Simulation summary

r²SCAN predicts that Os2Be2Al in P4/mbm has a net moment m per formula unit of 0.00 μB. r2SCAN+U predicts that NiSiO3 in R-3 has a net moment m per formula unit of 0.00 μB. r2SCAN+rVV10 gives silver magnesium aluminum sulfide (AgMg2AlS4) in Pmn21 a net moment m per formula unit of 0.00 μB. PBEsol+SOC gives intermetallic HfPdCo in I4mm (remark: another spin order may be lower) a net moment m per formula unit of 1.00 μB.